formula	symmetry	functional	electronic specific heat coefficient Cel/T [mJ/(mol K²)]
TiCo2Rh	P4/mmm	PBEsol+DMFT	17.056
ordered W0.5Mo0.5Si2	P4/mmm, no. 123	PBEsol+DMFT	0.534